Calculated properties

PBE+D3 predicts that Al2PAs (space group Pmn21) has a unit-cell volume (8 atoms) of 177.1 Å³.
r2SCAN+D4 gives AgBi3S5 (space group C2/m) a unit cell volume of 883.8 Å³ and a number of formula units Z of 4.
r2SCAN predicts that orthorhombic Ag<sub>3</sub>NbS<sub>2</sub>Se<sub>2</sub> (space group Cmm2, #35) has a volume of the unit cell (Z = 2) of 457.2 Å³ and a volume per atom of 28.58 Å³.
PBE gives orthorhombic CaCuSr (space group Pnma, #62) a unit cell volume (12 atoms) of 387.4 Å³ and a volume per atom of 32.28 Å³.
PET-OMAD-S (machine-learned potential) predicts that orthorhombic GaIn<sub>4</sub>PSb<sub>4</sub> (space group Imm2, #44) has a cell volume V of 624.7 Å³ and a number of atoms in the cell of 20.
PBEsol predicts that tetragonal BaCrF<sub>4</sub> (space group I4/mcm, #140) has a volume of the conventional unit cell (Z = 4) of 397.7 Å³.
rVV10 predicts that A-type yttrium sesquioxide has a unit-cell volume of 69.42 Å³ and a number of atoms in the cell of 5.
r2SCAN predicts that monoclinic HgSeTe<sub>3</sub>Zn<sub>3</sub> (space group Cm, #8) has a unit cell volume of 459.1 Å³ and a number of atoms in the cell of 16.
PBE predicts that monoclinic GeHf<sub>5</sub>N<sub>8</sub> (space group Pm, #6) has a cell volume of 218.4 Å³ and a number of formula units Z of 1.
r2SCAN gives tetragonal AuIn<sub>2</sub>Ni<sub>2</sub> (space group P4/mbm, #127) a volume of the conventional unit cell (Z = 2) of 160.0 Å³.
PET-OMat-S (machine-learned potential) gives calcite-type VBO3 (space group R-3c) a cell volume (hexagonal axes, 30 atoms) of 282.0 Å³.
r2SCAN gives Pr2Zn (space group I4/mmm) a unit cell volume of 175.4 Å³ and a number of formula units Z of 2.